First-principles data

Ba3MoTcO7 (space group Cmcm) by DFT-r2SCAN => density 6.79 g/cm^3, energy above the convex hull of competing phases 30 meV/atom, atomisation energy per atom 5.76 eV/atom, DOS at the Fermi level 0.19 per eV per atom
rhombohedral Sr2Mg2Zn15 (space group R-3m) by DFT-r2SCAN => density 6.14 g/cm^3, energy above the convex hull of competing phases 36 meV/atom, atomisation energy per atom 1.72 eV/atom, DOS at the Fermi level 0.37 per eV per atom
tetragonal Ta2V2HfCr7Mo4 (space group I-42m) by DFT-r2SCAN => density 10.26 g/cm^3, mean nearest-neighbor separation 2.602 angstrom, lattice constant a 6.079 angstrom, cell length c 12.18 angstrom, mean Hf-site bond distance (CN = 8) 2.676 angstrom
orthorhombic Li2CdS2 (space group Pna2_1) by r2SCAN+rVV10 => density 3.38 g/cm^3, atomisation energy per atom 3.28 eV/atom
rhombohedral Ca4V3O7 (space group R-3m) by r2SCAN+U => density 4.24 g/cm^3, energy above the convex hull of competing phases 29 meV/atom
orthorhombic MgZrPd2 (space group Cmmm) by DFT-r2SCAN => density 7.815 g/cm^3, mean nearest-neighbor separation 2.823 angstrom
As2Te3 (space group R-3c) by r2SCAN+D4 => density 5.93 g/cm^3, DOS at the Fermi level 0.066 per eV per atom [experiment: As2Te3 (monoclinic, C2/m): density 6.25 g/cm³]
tetragonal BeGa2SiN4 (space group I-4) by DFT-r2SCAN => density 4.96 g/cm^3, energy above the convex hull of competing phases 28 meV/atom, atomisation energy per atom 5.16 eV/atom
monoclinic NiTiMoO6 (space group Cm) by r2SCAN+U => density 4.77 g/cm^3, energy above the convex hull of competing phases 110 meV/atom
tetragonal Ba2MgZr3O9 (space group P4/mmm) by r2SCAN+rVV10 => density 5.53 g/cm^3, energy above the convex hull of competing phases 252 meV/atom, atomisation energy per atom 6.66 eV/atom
glassy Hf21.3Ti12O66.7 by r2SCAN+rVV10 (remark: a learned potential made the glass) => density 7.602 g/cm^3, Young's modulus E 154.776 GPa, cation coordination number (mean) 6.275, average distance between bonded atoms 2.062 angstrom, energy of formation ΔEf -3.578 eV/atom
triclinic Ru2AgGe (space group P1) by DFT-r2SCAN => density 10.62 g/cm^3, energy above the convex hull of competing phases 70 meV/atom, DOS at the Fermi level 0.46 per eV per atom
ScHf2Ti6N11 (space group C2/m) by DFT-r2SCAN => density 6.80 g/cm^3, energy above the convex hull of competing phases 24 meV/atom, atomisation energy per atom 6.71 eV/atom, DOS at the Fermi level 0.27 per eV per atom
orthorhombic Hf3Co6Al2In (space group Immm) by DFT-r2SCAN => density 10.46 g/cm^3, mean nearest-neighbor separation 2.580 angstrom, lattice constant a 4.291 angstrom, length of lattice vector b 6.078 angstrom, cell length c 12.88 angstrom, average distance between Al and its 8 nearest neighbours 2.602 angstrom
glassy Hf16Si13.8Zr6.5O45.9N17.8 by r2SCAN+rVV10 (remark: a learned potential made the glass) => density 6.401 g/cm^3, Young's modulus E 130.148 GPa, cation coordination number (mean) 5.227, average distance between bonded atoms 1.996 angstrom, energy of formation ΔEf -2.806 eV/atom
CoRhBi (space group P63/mmc) by r2SCAN+rVV10 => density 13.07 g/cm^3, energy above the convex hull of competing phases 467 meV/atom, atomisation energy per atom 4.12 eV/atom, DOS at the Fermi level 0.77 per eV per atom